Computed values

* VMnMgSe3 in P3m1, No. 156, double counting: following, kelvin: 600: PBEsol+DMFT at 600 K proportion of states on the magnetic ions at that gap's poorer edge 53 %